CuAu-ordered InAgSe2 (P-4m2, no. 115) by PET-MAD-S 1.6 (machine-learned potential) -> volume of the unit cell (Z = 1) 111.7 Å³
Mo3Ti2Ta (I4/mmm, no. 139) by GGA-PBEsol -> volume of the conventional unit cell (24 atoms) 376.0 Å³, volume per atom 15.66 Å³
ZrCoNiZn (F-43m) by DFT-LDA -> conventional cell volume (16 atoms) 208.1 Å³
AlAg3La3 (C2/m, no. 12) by r²SCAN -> unit cell volume 757.4 Å³, number of atoms in the cell 28
Co3Cr (Pm-3m, no. 221) by GGA-PBEsol -> unit cell volume 40.83 Å³, number of atoms in the cell 4
rock-salt AgBr (Fm-3m) by HSE -> cell volume 198.1 Å³, number of formula units Z 4
rutile-type OsO2 by r²SCAN -> conventional cell volume (Z = 2) 63.72 Å³
Ru8V (I4/mmm, no. 139) by r²SCAN -> cell volume (Z = 2) 243.7 Å³